formula  symmetry  theory  result
MnSbO₄  Cmmm  r²SCAN+U  modulus of elasticity in shear 82.7 GPa; modulus of elasticity in tension 212 GPa; negative ratio of transverse to axial strain 0.28; ρ 5.85 g/cc; inverse volume compressibility 141 GPa; universal anisotropic index 2.9
CaIrSi  Pnma  r2SCAN meta-GGA  modulus of elasticity in shear 59.2 GPa; modulus of elasticity in tension 153 GPa; negative ratio of transverse to axial strain 0.30; ρ 8.10 g/cc; inverse volume compressibility 125 GPa; universal anisotropic index 0.44
Sc₄Zn₃Si  R-3m  r2SCAN meta-GGA  modulus of elasticity in shear 49.3 GPa; modulus of elasticity in tension 124 GPa; negative ratio of transverse to axial strain 0.26; ρ 4.63 g/cc; inverse volume compressibility 86.1 GPa; universal anisotropic index 1.8
MgMn₅O₇F  R3m  r²SCAN+U  modulus of elasticity in shear 50.7 GPa; modulus of elasticity in tension 136 GPa; negative ratio of transverse to axial strain 0.34; ρ 4.46 g/cc; inverse volume compressibility 144 GPa; universal anisotropic index 0.68
BiSc₂MoO₈  Cmmm  r2SCAN meta-GGA  modulus of elasticity in shear 81.1 GPa; modulus of elasticity in tension 210 GPa; negative ratio of transverse to axial strain 0.30; ρ 5.82 g/cc; inverse volume compressibility 168 GPa; universal anisotropic index 1.7
Sr₂NiGe₃  Fmmm  DFT (PBEsol)  modulus of elasticity in shear 40 GPa; modulus of elasticity in tension 99 GPa
CaZnOSe  P6₃mc  r2SCAN meta-GGA  modulus of elasticity in shear 33.4 GPa; modulus of elasticity in tension 86.4 GPa; negative ratio of transverse to axial strain 0.29; ρ 4.45 g/cc; inverse volume compressibility 68.0 GPa; universal anisotropic index 0.07
Li₆MnN₄  P-43m  r2SCAN meta-GGA  modulus of elasticity in shear 44 GPa; modulus of elasticity in tension 110 GPa
C2H10Ce2F10N2  C2/c  r²SCAN+rVV10  modulus of elasticity in shear 22.1 GPa; modulus of elasticity in tension 58.8 GPa; negative ratio of transverse to axial strain 0.33; ρ 3.68 g/cc; inverse volume compressibility 51.8 GPa; universal anisotropic index 1.8
Ca3Pd  Pnma  r2SCAN meta-GGA  modulus of elasticity in shear 13.7 GPa; modulus of elasticity in tension 35.3 GPa; negative ratio of transverse to axial strain 0.29; ρ 2.99 g/cc; inverse volume compressibility 27.6 GPa; universal anisotropic index 0.59
Sc₃Pt₂Si₄  C2/m  r2SCAN meta-GGA  modulus of elasticity in shear 65.2 GPa; modulus of elasticity in tension 168 GPa; negative ratio of transverse to axial strain 0.29; ρ 7.00 g/cc; inverse volume compressibility 128 GPa; universal anisotropic index 0.43
Ba₂YMn₃O₇  Pmmm  r²SCAN+U  modulus of elasticity in shear 69.7 GPa; modulus of elasticity in tension 176 GPa; negative ratio of transverse to axial strain 0.26; ρ 5.88 g/cc; inverse volume compressibility 120 GPa; universal anisotropic index 0.37